Computed values

We ran DFT-PBE on Mn3Fe3Si2 in I213, #199 and found that its net moment is 11.74 μB/formula unit.
When Sc2Co3Fe in P63/mmc, #194 is calculated with DFT-PBEsol, the net magnetic moment is 4.05 μB/formula unit.
We ran DFT-r2SCAN on Ti5NbZn2 in I4/mmm, #139 and found that its total spin moment is 2.92 μB/formula unit.
When Y4O3(O2)3 in C2/m, #12 is calculated with r2SCAN+rVV10, the total spin moment per formula unit is 0.00 μB.
We ran rev-vdW-DF2 on NbCrPt6 in P4/mmm, #123 and found that its total magnetic moment is 3.45 μB per formula unit.
We ran DFT-r2SCAN on SrZnOS in P63mc, #186 and found that its total magnetic moment is 0.00 μB per formula unit.
We ran r2SCAN+U+rVV10 on PbMgCrCl6 in Cc, #9 and found that its total magnetic moment per formula unit is 4.00 μB.
We ran r2SCAN+rVV10 on CaAu2F12 in P-4m2, #115 and found that its total magnetic moment is 0.00 μB per formula unit.
We ran r2SCAN+U on Co2O3 in Pbcn, #60 and found that its magnetic moment is 0.00 μB/formula unit.
We ran HSEsol on NiC4N2H8O4 in C2/m, #12 (remark: other calculations of this phase find no net moment) and found that its total spin moment is 2.00 μB per formula unit.
We ran r2SCAN+rVV10 on BaSbS3 in P21/c, #14 and found that its magnetic moment per formula unit is 0.00 μB.
We ran DFT-r2SCAN on KPO3 in P213, #198 and found that its magnetic moment is 0.00 μB per formula unit.